Computed values

## hcp hafnium metal
PBE results
volume of the unit cell (2 atoms): 44.88 Å³
volume per atom: 22.44 Å³

## PtIn2Se5 (space group R-3m)
r2SCAN+rVV10 results
volume of the conventional unit cell (hexagonal axes): 562.8 Å³
number of atoms in the cell: 24

## tetragonal carbon diselenide (space group P42/mnm, no. 136)
optB88-vdW results
unit cell volume (6 atoms): 180.5 Å³

## monoclinic In3PAsSb (space group Cm, no. 8)
PBEsol results
unit cell volume: 350.6 Å³
number of atoms in the cell: 12
volume per atom: 29.21 Å³

## hexagonal CaMg2 (space group P63/mmc, no. 194)
MACE-MPA-0 (a learned potential that was trained on PBE), at its own relaxed structure and not DFT's results
unit cell volume: 340.6 Å³
number of formula units Z: 4

## orthorhombic MgHg2Te3 (space group Imm2, no. 44)
r²SCAN results
cell volume V: 417.6 Å³
number of atoms in the cell: 12
volume per atom: 34.80 Å³

## triclinic W3Se4STe (space group P1, no. 1)
GFN1-xTB (tight binding) results
remark: doubtful: it relaxed to a cell whose proportions differ from the given one's by over 8%
cell volume: 165.9 Å³
number of formula units Z: 1

## hexagonal Ta4GaAlC2 (space group P-6m2, no. 187)
SOGGA results
volume of the conventional unit cell (8 atoms): 111.9 Å³
volume per atom: 13.98 Å³

## monoclinic AlSiP (space group Cm, no. 8)
r²SCAN results
volume of the unit cell (Z = 4): 246.3 Å³
volume per atom: 20.53 Å³

## antifluorite K2O (space group Fm-3m)
r²SCAN results
volume of the unit cell (12 atoms): 257.6 Å³

## zinc-blende aluminium nitride
PBE results
unit cell volume: 85.16 Å³
number of atoms in the cell: 8

## defect chalcopyrite cadmium selenogallate
PET-OMAD-S (machine-learned potential) results
cell volume V: 354.0 Å³
number of formula units Z: 2

## Sb2Se3 (space group Pnma)
PET-OMAD-S+D3(BJ) (machine-learned potential) results
conventional cell volume (Z = 4): 491.5 Å³
volume per atom: 24.58 Å³

## orthorhombic Ag2VI3O11 (space group Pbca, no. 61)
r2SCAN+D3 results
volume of the conventional unit cell: 1904 Å³
number of formula units Z: 8

## tetragonal Sr3Zr2S4Te3 (space group I4mm, no. 107)
MACE-MPA-0 (machine-learned potential) results
volume of the unit cell: 750.4 Å³
number of atoms in the cell: 24

## GeSi7O16 (space group P3121)
r²SCAN results
unit cell volume: 915.8 Å³
number of atoms in the cell: 72
volume per atom: 12.72 Å³

## monoclinic GeSi3O8 (space group C2, no. 5)
PET-MAD-S 1.6 (machine-learned potential) results
volume of the unit cell: 345.3 Å³
number of atoms in the cell: 24

## KYS2 (space group P-3m1)
HSE06 results
cell volume (4 atoms): 104.9 Å³
volume per atom: 26.24 Å³

## Ag3P11 (space group Cm)
PBEsol results
cell volume V: 556.1 Å³
number of atoms in the cell: 28

## triclinic Cs4SrCaMg2Bi4 (space group P1, no. 1)
SevenNet-0 (machine-learned potential) results
remark: doubtful: it relaxed to a cell whose proportions differ from the given one's by over 8%
unit cell volume: 1068 Å³
number of formula units Z: 2
volume per atom: 44.48 Å³

## Ca3MgSi2O8 (space group C2/c)
r²SCAN results
cell volume V: 656.3 Å³
number of atoms in the cell: 56
volume per atom: 11.72 Å³

## rhombohedral Hf2ZrCAs (space group R3m, no. 160)
PET-MAD-S 1.6 (machine-learned potential) results
unit cell volume (hexagonal axes): 267.0 Å³
number of formula units Z: 3

## tetragonal ZrV2WN2 (space group I-4m2, no. 119)
PET-MAD-S 1.6 (machine-learned potential) results
cell volume (Z = 8): 568.8 Å³

## tetragonal La2NiAl8 (space group P4/mmm, no. 123)
MACE-MPA-0 (machine-learned potential) results
cell volume (Z = 1): 219.5 Å³